First-principles data

formula & space group & functional & result \\
\hline
kagome Fe3Sn2 & R-3m & BEEF-vdW & volume of the unit cell (hexagonal axes) 497.1 Å³; number of formula units Z 6; volume per atom 16.57 Å³ \\
BaSrPt2As2 & P-3m1 & PBEsol & unit-cell volume 145.0 Å³; number of formula units Z 1 \\
AuAlSnS4 & I-4 & r2SCAN+SOC & cell volume (Z = 2) 329.3 Å³ \\
Zn7Ti & Fm-3m, #225 & r2SCAN & volume of the unit cell 469.8 Å³; number of atoms in the cell 32 \\
PdNi & P-3m1 & PET-OMat-S (machine-learned potential) & unit-cell volume 53.12 Å³; number of atoms in the cell 4; volume per atom 13.28 Å³ \\
AlGaSb2 & P2/m, #10 & r2SCAN & volume of the unit cell 237.3 Å³; number of formula units Z 2 \\
Al6AsN5 & P31m & PBEsol & unit cell volume 143.2 Å³; number of formula units Z 1 \\
Ag4BaO3 & Pbcn, #60 & r2SCAN & conventional cell volume (64 atoms) 1144 Å³ \\